DFT results

Formula & Space group & Case & Method & Remark & Result \\
\hline
KO4Cl & I-42m & - & r2SCAN meta-GGA & without LO-TO splitting & highest phonon wavenumber at q = 0 (without LO–TO splitting) 1060 cm⁻¹ \\
Fe2Be & I4/mcm & (301) surface & r2SCAN meta-GGA & - & surface energy 2.7 J m⁻² \\
Sn2CrTe2F2 & P-4m2 & - & DFT-LDA & not the ground state & D(E) averaged from about 0.4 eV below to about 0.4 eV above E_F 0.560 states/eV per atom; largest single-site spin moment (m_max) 3.983 μB \\
YBi2S4Cl & C2/m & - & r2SCAN+rVV10 & - & average volume per atom 24 Å³ per atom \\
LaPt2SnSi & P4/nmm & - & r2SCAN meta-GGA & - & resistivity–mean free path product along the worst axis 23.3 ×10⁻¹⁶ Ω m² \\
AgZnAlF6 & P-31c & H interstitial defect (H_i), in the growth regime where the defect forms most readily & r2SCAN with HSE06 band edges & - & energy of formation for net charge +1 with the electron chemical potential at the VBM -0.42 eV; energy of formation for net charge 0 with the electron chemical potential at the VBM 3.13 eV; energy of formation for net charge -1 with the electron chemical potential at the VBM 5.49 eV \\
CdY2Ag & P4/mmm & - & r2SCAN+SOC & - & D(E) averaged from about 0.2 eV below to about 0.2 eV above E_F 0.745 states/eV per atom; average v_F 3.761 10⁵ m/s \\
hexagonal molybdenum diselenide (0001) with a rhombohedral copper indium oxide (11-20) overlayer & - & - & r2SCAN+rVV10 & - & work per unit area to separate the interface into two free surfaces 0.576 J m⁻²; minimum interfacial distance 2.79 Å; interfacial dipole shift 0.0113 eV \\